DFT results

## CdZn(SCN)4 in I-4, #82
r²SCAN results
EFG Vzz (Cd): 4.00 ×10²¹ V/m²
Cd quadrupolar asymmetry parameter ηQ: 0.00
EFG Vzz (Zn): 1.09 ×10²¹ V/m²
Zn quadrupolar asymmetry parameter ηQ: 0.00
magnitude of the Zn quadrupole coupling constant: 3.23 MHz
highest pure quadrupole resonance frequency of zinc: 0.969 MHz